Computed values

At the r2SCAN level, In3Pt2NiY3 [P-62m] shows a DOS at the Fermi level of 0.80 per eV per atom.